- rhombohedral K4ZnSb2 (space group R-3m): vdW-DF-cx theoretical minimum direct band gap 1.017 eV
- tetragonal BaSr4Au2O8 (space group I4/mmm), H interstitial (H_{i}): r2SCAN with HSE06 band edges spectral width of the emission at room temperature (h⁺ capture, initial q = 0) 0.65 eV
- orthorhombic YIrZn2 (space group Pnma): DFT-r2SCAN electric field gradient Vzz at Y -8.18 ×10²¹ V/m², η of the EFG at Y 0.55, electric field gradient Vzz at Zn 9.56 ×10²¹ V/m², η of the EFG at Zn 0.61, Zn NQCC (absolute value) 28.2 MHz, highest-frequency Zn NQR line 7.96 MHz
- infinite-layer barium cuprate: DFT-r2SCAN average volume per atom 15.1 Å3/atom
- orthorhombic Zr4Ni3Ir (space group Pmm2): DFT-r2SCAN optical dielectric constant (real part, 633 nm) -0.75, Im(ε) at 633 nm 22
- tetragonal SnO(001) on cubic LiF(100): r2SCAN+rVV10 ideal work of separation 0.229 J/m^2, shortest interatomic distance across the interface 3.22 angstrom, interfacial dipole shift 0.176 eV
- trigonal Rb2LiRhH6 (space group P-3m1): PET-OMat-S (machine-learned potential) lowest q = 0 optical phonon frequency ν_opt (minus sign if imaginary) 56.31 cm^-1
- AgPtRhO4 (space group Imma): DFT-r2SCAN Ag-projected ⟨ωph⟩ 94 cm^-1, Pt-projected ⟨ωph⟩ 197 cm^-1, Rh-projected ⟨ωph⟩ 258 cm^-1, O-projected ⟨ωph⟩ 501 cm^-1
- rhombohedral RbBiIn2Br6 (space group R3): r2SCAN+rVV10 density of states effective mass for electrons 1.7 m₀, conduction band effective density of states Nc at room temperature 5.7e+19 cm^-3, energy separation to the next conduction band 0.59 eV, hole mass 4.3 m₀, density of states effective mass of holes 7.6 m₀, 300 K effective density of valence-band states NV 5.3e+20 cm^-3
- rhombohedral In2Al5Sb4As3 (space group R3m): optB88-vdW average volume per atom 29.1 Å3/atom
- orthorhombic HfMn2SiC (space group Cmcm): DFT-r2SCAN DOS at EF 0.50 per eV per atom
- Li7OF5 (space group Cmcm): DFT-HSE06 theoretical band gap Eg 6.28 eV